DFT-r2SCAN predicts that NdFe₄Co in P-6m2 (remark: 4f moments left out) has a net magnetic moment of 1.91 μB/atom.

DFT-HSE06 predicts that Rb₃BiCl₆ in P2₁/c has a calculated least direct gap of 5.15 eV, a calculated band gap with spin-orbit coupling of 3.93 eV and a calculated least direct gap with spin-orbit coupling of 3.97 eV.

DFT-r2SCAN predicts that SrTaNO2 in I4cm has a mean electron effective mass of 0.56 m_e.

r2SCAN+rVV10 gives KOsOCl₄ in C2/m an exfoliation energy of 14.9 meV/Å², an exfoliation energy of 57 meV/atom and a layer ionisation energy of 6.89 eV.